Simulation summary

| Formula | Space group | Case | Functional | Remark | Result |
|---|---|---|---|---|---|
| ZrRu4Al3 | P4/mmm | - | HSE06 | - | density of states within about 0.2 eV of the Fermi level 0.481 states/eV per atom; shear modulus (Hill average) 107.4 GPa; Young's modulus (Hill average) 276.0 GPa; elastic constant C11 350.9 GPa; elastic constant C12 147.6 GPa; elastic constant C13 135.6 GPa |
| (100)-oriented SrFeRhAs2 surface | I-4m2 | 4.0 Å thick film | r2SCAN+rVV10 | doubtful | density of states within about 0.2 eV of the Fermi level 0.580 states/eV per atom; spin polarisation near the Fermi level -34.35 % |
| Mo2IrNi | P4/mmm | - | BLYP | - | density of states within about 0.2 eV of the Fermi level 0.818 states/eV per atom; mean Fermi velocity 3.838 10⁵ m/s |
| Pd8AgAu | P2/m | - | HSE03 | - | density of states within about 0.2 eV of the Fermi level 1.251 states/eV per atom |